Q: What does r²SCAN+U give for CoNiBi2O6 [P21/c]?
A: The modulus of the nickel nuclear quadrupole coupling e²Qq/h is 5.36 MHz, the highest-frequency Ni NQR line is 2.78 MHz, the principal component of the electric field gradient at the cobalt site is -1.24 ×10²¹ V/m², the EFG asymmetry (Co) is 0.16, the modulus of the cobalt nuclear quadrupole coupling e²Qq/h is 12.6 MHz and the highest-frequency Co NQR line is 2.69 MHz.

Task: estimate the r²SCAN+U result for Cd2CuO3 [Immm].
Answer: maximum local magnetic moment 0.57 μB, magnetization 0.00 T and energy change from FM to the most stable non-FM ordering -149.5 meV per magnetic atom

Task: estimate the DFT-r2SCAN result for Pt2PdYSi2 [P-3m1].
Answer: Drude plasma energy ħΩ_p 5.08 eV, root-mean-square Fermi velocity 7.29 ×10⁵ m/s, ρ·λ 16.8 ×10⁻¹⁶ Ω m², plasma frequency along the direction where it is lowest 1.55 eV, Drude plasma energy (maximum over directions) 6.13 eV and ρλ product along the best axis 11.9 ×10⁻¹⁶ Ω m²

Q: What does r²SCAN+U give for Sr3TiMo2O9 [C2]?
A: The elastic tensor component C11 is 307 GPa, the elastic tensor component C12 is 112 GPa, the elastic tensor component C13 is 129 GPa, the elastic tensor component C22 is 293 GPa, the elastic tensor component C23 is 127 GPa and the elastic tensor component C33 is 289 GPa.

Task: estimate the DFT-r2SCAN result for Cu4Pd2Ca2P5 [I4/mmm].
Answer: modulus of rigidity 56.1 GPa, elastic modulus 145 GPa, ν 0.29, mass per unit volume 5.80 g/cm3, bulk modulus B 114 GPa and Ranganathan–Ostoja-Starzewski anisotropy index 0.22

Task: estimate the r²SCAN and r²SCAN+rVV10 result for Ba5OSe4 [I4] (remark: signs depend on the cell's orientation).
Answer: electro-optic coefficient r51 7.03 pm/V, electro-optic coefficient r33 -1.73 pm/V, electro-optic coefficient r13 0.80 pm/V and electro-optic coefficient r41 -0.40 pm/V

Task: estimate the DFT-PBEsol result for Al2Ga2In3P7 [R3m].
Answer: lowest optical phonon frequency at Γ (imaginary shown as negative) 36.23 cm^-1

Q: What does r²SCAN+rVV10 give for HfTh2Sr3P6 [C2/m]?
A: The atomic volume is 25.8 Å³/atom.

Q: What does r²SCAN+rVV10 shifted to the HSE06 gap give for ULiI4 [C2/m]?
A: The static refractive index n(0) is 2.05, the high-frequency dielectric constant ε∞ is 4.20, the refractive index n (λ = 589 nm) is 2.29, the long-wavelength Δn is 0.059, the birefringence at 589 nm is 0.338 and the photon energy hν at the 1 per micron onset of direct absorption is 2.11 eV.

Q: What does r²SCANh give for Zn2I3Cl3 [C2]?
A: The calculated energy band gap is 2.84 eV.

Q: What does DFT-r2SCAN give for CaGeSi [R-3m]?
A: The nearest-neighbour Ge–Si distance is 2.47 angstrom, the nearest-neighbour Ca–Ge distance is 3.09 angstrom and the nearest-neighbour Ca–Si distance is 3.09 angstrom.

Task: estimate the AM05 result for Pt9Fe2Mn [P4/mmm] (remark: not the ground state).
Answer: DOS near EF (about ±0.4 eV) 0.984 states/eV per atom, spin polarisation of the electronic states near the Fermi level -25.40 % and highest spin moment of any atom 3.749 μB

Q: What does r²SCAN+U give for LiVO4C [P21/c]?
A: The m*_DOS (electrons) is 4.5 m_0, the electron effective density of states (Nc) at 300 K is 2.4e+20 per cm³, the separation between the lowest conduction band and the next one of the same spin is 0.00 eV, the energy of the opposite-spin conduction band minimum above the CBM is 1.17 eV, the effective hole mass is 12 m_0 and the hole density-of-states effective mass is 15 m_0.

Task: estimate the PBEsol+SOC result for a neutral nitrogen-site vacancy (V_{N}) in Cd2OsC6N6 [P-31m] (supercell size: 30 atoms).
Answer: total spin moment ms of the cell 1.004 μB, highest spin moment of any atom 0.213 μB and magnitude of the largest atomic orbital magnetic moment 0.008 μB

Task: estimate the DFT-HSE06 result for AlNi2Pt [I-4m2] (remark: doubtful).
Answer: lowest optical phonon frequency at Γ (imaginary shown as negative) -140.4 cm^-1

Task: estimate the DFT-r2SCAN result for GaInO2 [P21/m].
Answer: E_f -1.66 eV atom⁻¹